Simulation summary

* AuInTe2 (R-3m): r2SCAN+rVV10 unit-cell volume (hexagonal axes, Z = 3) 314.2 Å³
* ZnSiN2 (R3m): GGA-PBEsol unit-cell volume (hexagonal axes) 125.8 Å³, number of atoms in the cell 12
* SnGeS4 (P-3m1): r2SCAN+rVV10 unit-cell volume 128.4 Å³, number of formula units Z 1
* HgZn2Se3 (P1): r2SCAN+D3(BJ) unit-cell volume 264.9 Å³, number of formula units Z 2
* InSr2SbO6 (P4/mmm): r²SCAN unit-cell volume 137.3 Å³, number of atoms in the cell 10
* Hf2N2S (Immm): r²SCAN unit-cell volume 164.4 Å³, number of formula units Z 2, volume per atom 16.44 Å³
* AuO2 (Fd-3m): GGA-PBEsol unit-cell volume 773.5 Å³, number of formula units Z 16, volume per atom 16.11 Å³
* Al3InN4 (Cm): r²SCAN unit-cell volume 185.9 Å³, number of atoms in the cell 16, volume per atom 11.62 Å³
* Zn2Hg3Te5 (Imm2): Stillinger-Weber (force field) unit-cell volume 629.1 Å³, number of formula units Z 2
* NbTiCAs (P-3m1): PET-MAD-S 1.6 (machine-learned potential) unit-cell volume (Z = 2) 110.8 Å³
* Sc (Fm-3m): PET-OMat-S (machine-learned potential) unit-cell volume (4 atoms) 98.63 Å³
* C14 Laves phase Au2K (P63/mmc): r²SCAN unit-cell volume 273.6 Å³, number of atoms in the cell 12
* Rb4IO5 (I4): r²SCAN unit-cell volume (20 atoms) 407.8 Å³
* LaSH (P-6m2): SG4 unit-cell volume 52.37 Å³, number of formula units Z 1
* SrSb2 (P21/m): r2SCAN+rVV10 unit-cell volume (Z = 2) 191.4 Å³
* SnInNb (Cmcm): PET-OMAD-S (machine-learned potential) unit-cell volume (12 atoms) 243.4 Å³, volume per atom 20.28 Å³